First-principles data

Formula; Space group; Method; Result
Si₂S₃; #148; r2SCAN+rVV10; cell volume V (hexagonal axes, 30 atoms) 682.8 Å³
Rb₂TlGaTe₄; #15; DFT-r2SCAN; conventional cell volume (64 atoms) 2601 Å³
Cu₂CdTiS₄; #121; DFT-PBEsol; "conventional cell volume 312.0 Å³; number of formula units Z 2"
LaFeSi; #129; PET-OMat-S (machine-learned potential); "unit cell volume 121.5 Å³; number of formula units Z 2"